formula & symmetry & case & method & volume [Å^3/atom] \\
\hline
CdZnSSe & P3m1 & -1.6% biaxial strain in the (0001) plane & GGA-PBEsol & 23.0 \\
Zr$_6$CoSi$_2$ & P-62m & - & r²SCAN & 19.2 \\
W$_2$Fe$_6$SiGe$_3$ & I4mm & -1.2% biaxial strain in the (001) plane & PET-OMAD-S (machine-learned potential) & 11.5 \\
HfTiNi$_6$ & Cmmm & - & vdW-DF & 12.9 \\